* NbTaLi2O4 [Pm]: r2SCAN+rVV10 enthalpy of formation -2.48 eV atom⁻¹
* Ge3Ga3Sb3SeS2 [P31m]: HSE06+D3(BJ) calculated band-gap energy 0.71 eV
* AmAtF [P4/nmm]: r2SCAN+rVV10 Am 6d PDOS per atom integrated over occupied states 1.0, occupied Am 6d band center relative to the valence band maximum -5.17 eV, Am 5f PDOS per atom integrated over occupied states 7.0, occupied Am 5f band center relative to the valence band maximum -0.13 eV, At 6p PDOS per atom integrated over occupied states 5.1, occupied At 6p band center relative to the valence band maximum -3.75 eV
* Hf2TiIn [P4/mmm]: r2SCAN magnitude of CQ(Ti) 20.2 MHz, frequency of the uppermost Ti NQR line 4.32 MHz, Vzz(In) -2.52 ×10²¹ V/m², indium electric field gradient (EFG) asymmetry parameter 0.48, magnitude of CQ(In) 47.1 MHz, frequency of the uppermost In NQR line 7.70 MHz
* InBi4S7 [Cm]: r2SCAN+rVV10 Fermi-level density of states g(EF) in the presence of SOC 0.38 per eV per atom
* LaBa2S3 [P-3m1]: r2SCAN+rVV10 absorptive part of the interband relative permittivity at 0.5 eV 25, absorptive part of the interband relative permittivity at 0.75 eV 9.7, absorptive part of the interband relative permittivity at 1 eV 2.8, absorptive part of the interband relative permittivity at 1.25 eV 1.2, absorptive part of the interband relative permittivity at 1.5 eV 0.67, absorptive part of the interband relative permittivity at 2 eV 1.8
* fluorite-type FeSi2, under biaxial strain of +1.5% in the (111) plane: MS-B86bl N(E) within ~0.2 eV of EF 0.852 states/eV per atom, ⟨vF⟩ 4.127 10⁵ m/s, strain-induced change in total energy 3.378 meV atom⁻¹, mean in-plane stress σ∥ (positive = tensile) 2.802 GPa
* monoclinic double perovskite NbInSr2O6, (001) surface plane, terminated by 2 O, with InNb beneath, from the bulk band edges: HSE06 conduction band minimum below the vacuum level 1.66 eV
* TiHfSi [P-62m]: r2SCAN enthalpy of formation -0.80 eV atom⁻¹
* Cu3Rh [Pmm2]: HSE06 N(E) within ~0.2 eV of EF 0.488 states/eV per atom
* CdSc2O4 [P-42m]: SevenNet-l3i5 (machine-learned potential) elastic constant C44 30.43 GPa, νH 0.354
* MgBa2O3 [C2/c], conduction-band electrons: r2SCAN+SOC thermoelectric power (TEP) at 900 K with doping of 1e+18 per cubic centimetre -731 uV/K, thermoelectric power (TEP) at 900 K with doping of 1e+19 per cubic centimetre -533 uV/K, thermoelectric power (TEP) at 900 K with doping of 1e+20 per cubic centimetre -335 uV/K, thermoelectric power (TEP) at 900 K with doping of 1e+21 per cubic centimetre -145 uV/K
* SnHfSe2Te2 [P-3m1], uniaxial strain ∥ [0001]: -2.4%: rev-vdW-DF2 volume 28.4 Å³ per atom
* IrAsP [P2_1/c], conduction-band electrons: r2SCAN+SOC (remark: The undoped crystal's own electrons and holes change the coefficient by 10 μV/K or more up to 10¹⁸ per cm³ at 900 K, and the second set's often at heavier doping and lower temperature too. Those values hang on the gap, and on giving electrons and holes the same relaxation time. r2SCAN usually makes a gap too narrow. HSE06 gives these bands a gap of 1.30 eV) thermoelectric power (TEP) at 300 K with doping of 1e+18 per cubic centimetre -504 uV/K, thermoelectric power (TEP) at 300 K with doping of 1e+19 per cubic centimetre -308 uV/K, thermoelectric power (TEP) at 300 K with doping of 1e+20 per cubic centimetre -133 uV/K, thermoelectric power (TEP) at 300 K with doping of 1e+21 per cubic centimetre -50 uV/K
* InPd6Ni [Fm-3m]: r2SCAN bulk modulus K 170 GPa
* NiAs-type MgTe, point defect Te_i: r2SCAN+rVV10 with HSE06 band edges trap level Et − Ev (+2/0) 0.14 eV, trap depth Ec − Et (+2/0) 1.37 eV
* glassy Mg56Cu23P21 (at.%): r2SCAN (remark: a learned potential made the glass; the alloy has partly unmixed; not converged) 300 K thermopower 11.4 uV/K
* InCu2Y3 [P4/mmm]: r2SCAN bulk modulus K 70 GPa
* NbLaSr2O6 [C2/m]: HSE06 volume 15.1 Å³ per atom
* Ti2ZrHfS8 [P2/m]: rev-vdW-DF2 onset of the high-absorption region (α ≥ 10/μm) 1.094 eV, reflectivity at 589 nm 47.96 %, refractive index at a wavelength of 589 nm 2.914, Im(ñ) at 589 nm 2.660, refractive index at a wavelength of 193 nm 1.800, Im(ñ) at 193 nm 1.771
* GaAg9S6 [P1]: r2SCAN+SOC (remark: The undoped crystal's own electrons and holes change the coefficient by 10 μV/K or more up to 10¹⁹ per cm³ at 600 K and up to 10²⁰ at 900 K, and the second set's often at heavier doping and lower temperature too. Those values, of which some even have their sign reversed, hang on the gap, and on giving electrons and holes the same relaxation time. r2SCAN usually makes a gap too narrow. HSE06 gives these bands a gap of 0.89 eV) intrinsic Seebeck coefficient at 300 K -493 uV/K, intrinsic Seebeck coefficient at 600 K -258 uV/K, intrinsic Seebeck coefficient at 900 K -188 uV/K
* BiYO4 [P2/c]: G0W0 with spin-orbit coupling calculated band-gap energy 2.28 eV
* CsSb2F11 [P2_1/c]: HSE06 calculated smallest direct gap 7.19 eV, calculated E_gap with SO coupling 7.19 eV, calculated direct band gap with SOC 7.19 eV
* V2TiLi2O6 [P-1]: r2SCAN+U enthalpy of formation -2.67 eV atom⁻¹